Computed values

film of I-42d MgSiAs2(001) on F-43m CuBr(100), coincidence cell 2 / r²SCAN+rVV10 (remark: not checked against measurements) / valence-band edge of MgSiAs2 above that of CuBr -1.02 eV / conduction-band edge of MgSiAs2 above that of CuBr -0.44 eV
P3121 GeO2(10-10) on Fd-3m ZnGa2O4(111) / r²SCAN+rVV10 with HSE06 band edges / valence-band edge of GeO2 above that of ZnGa2O4 -1.37 eV / conduction-band edge of GeO2 above that of ZnGa2O4 -0.353 eV
F-43m InSb(110) on Pnma PrScO3(100) / r²SCAN+rVV10 with HSE06 band edges (remark: 4f levels left out) / valence-band edge of InSb above that of PrScO3 3.37 eV / conduction-band edge of InSb above that of PrScO3 -2.61 eV
film of R-3m Bi2Se3(0001) on I41/a BaWO4(112) / r²SCAN+rVV10 with HSE06 band edges / valence-band edge of Bi2Se3 above that of BaWO4 2.25 eV / conduction-band edge of Bi2Se3 above that of BaWO4 -3.75 eV
I-42d CuGaS2(110) on Fd-3m Si(100), fit 3 / r²SCAN+rVV10 with HSE06 band edges / valence-band edge of CuGaS2 above that of Si -0.393 eV / conduction-band edge of CuGaS2 above that of Si 0.675 eV
Pca21 PtGeSe(010) on Pm-3m BaSnO3(110), fit 4 / r²SCAN+rVV10 with HSE06 band edges / valence-band edge of PtGeSe above that of BaSnO3 2.37 eV / conduction-band edge of PtGeSe above that of BaSnO3 0.685 eV
film of Pnma LaBO3(011) on P42/mnm SnO2(101) / r²SCAN+rVV10 with HSE06 band edges / valence-band edge of LaBO3 above that of SnO2 0.301 eV / conduction-band edge of LaBO3 above that of SnO2 4.18 eV
P4/nmm NdSF(001) on P31c Si3N4(10-10) / r²SCAN+rVV10 with HSE06 band edges (remark: 4f levels left out) / valence-band edge of NdSF above that of Si3N4 -0.37 eV / conduction-band edge of NdSF above that of Si3N4 -4.45 eV
film of I-42d MgGeAs2(001) on F-43m CdS(100) / r²SCAN+rVV10 with HSE06 band edges (remark: not checked against measurements) / valence-band edge of MgGeAs2 above that of CdS 0.97 eV / conduction-band edge of MgGeAs2 above that of CdS 0.38 eV
film of Pbam PbZrO3(100) on Fm-3m RbCl(110) / r²SCAN+rVV10 with HSE06 band edges / valence-band edge of PbZrO3 above that of RbCl 1.38 eV / conduction-band edge of PbZrO3 above that of RbCl -1.38 eV
F-43m ZnTe(110) on P42/nmc HfO2(100) / r²SCAN+rVV10 with HSE06 band edges / valence-band edge of ZnTe above that of HfO2 2.89 eV / conduction-band edge of ZnTe above that of HfO2 -1.38 eV
film of P-4m2 AlGaAs2(112) [zincblende (110)] on Ia-3 La2O3(110) / r²SCAN+rVV10 with HSE06 band edges / valence-band edge of AlGaAs2 above that of La2O3 2.82 eV / conduction-band edge of AlGaAs2 above that of La2O3 -0.34 eV
F-43m GaAs(110) on P-4m2 Ga2AsP(100) [zincblende (110)], fit 3 / r²SCAN+rVV10 with dielectric-dependent hybrid r²SCAN band edges (remark: this method missed its lab check) / valence-band edge of GaAs above that of Ga2AsP 0.16 eV / conduction-band edge of GaAs above that of Ga2AsP -0.34 eV
P-4m2 AlInAs2(001) [zincblende (100)] on I-42d MgGeAs2(001) / r²SCAN+rVV10 (remark: not checked against measurements) / valence-band edge of AlInAs2 above that of MgGeAs2 -0.04 eV / conduction-band edge of AlInAs2 above that of MgGeAs2 -0.12 eV
film of R3m GeTe(11-20) on I41/amd TiO2(101) / r²SCAN+rVV10 with HSE06 band edges / valence-band edge of GeTe above that of TiO2 3.55 eV / conduction-band edge of GeTe above that of TiO2 0.66 eV
film of R-3m CuCrO2(11-20) on Immm Li2PdO2(011) / r²SCAN+rVV10 with HSE06 band edges / valence-band edge of CuCrO2 above that of Li2PdO2 1.06 eV / conduction-band edge of CuCrO2 above that of Li2PdO2 1.08 eV
film of R-3m B6As(0001) on Fm-3m ZrO2(111) / r²SCAN+rVV10 with HSE06 band edges / valence-band edge of B6As above that of ZrO2 1.96 eV / conduction-band edge of B6As above that of ZrO2 0.36 eV
film of P-4m2 Si3Ge(210) [diamond structure (310)] on P-3m1 CaMg2As2(10-11) / r²SCAN+rVV10 with HSE06 band edges / valence-band edge of Si3Ge above that of CaMg2As2 0.528 eV / conduction-band edge of Si3Ge above that of CaMg2As2 -0.490 eV
F-43m AlP(100) on I-42d ZnSiAs2(100), fit 3 / r²SCAN+rVV10 with dielectric-dependent hybrid r²SCAN band edges (remark: not checked against measurements) / valence-band edge of AlP above that of ZnSiAs2 -1.08 eV / conduction-band edge of AlP above that of ZnSiAs2 -0.30 eV
film of F-43m ZnS(110) on I-42d AgGaTe2(101) / r²SCAN+rVV10 with HSE06 band edges / valence-band edge of ZnS above that of AgGaTe2 -1.64 eV / conduction-band edge of ZnS above that of AgGaTe2 0.706 eV
film of Fm-3m NaCl(110) on F-43m GaSb(110), coincidence cell 2 / r²SCAN+rVV10 with HSE06 band edges / valence-band edge of NaCl above that of GaSb -3.96 eV / conduction-band edge of NaCl above that of GaSb 2.12 eV
film of R-3c LaAlO3(01-12) on Pm-3m SrTiO3(100), coincidence cell 3 / r²SCAN+rVV10 (remark: this method missed its lab check) / valence-band edge of LaAlO3 above that of SrTiO3 0.39 eV / conduction-band edge of LaAlO3 above that of SrTiO3 2.43 eV; vs measured: the interface of SrTiO3 with LaAlO3: valence band offset = 0.15 eV (LaAlO3's edge is the higher)
film of Pnnm InS(100) on C2/m Zn2V2O7(021) / r²SCAN+rVV10 with HSE06 band edges / valence-band edge of InS above that of Zn2V2O7 1.65 eV / conduction-band edge of InS above that of Zn2V2O7 0.09 eV
film of F-43m BN(110) on Pnma MoO3(100) / r²SCAN+rVV10 with HSE06 band edges / valence-band edge of BN above that of MoO3 1.93 eV / conduction-band edge of BN above that of MoO3 4.52 eV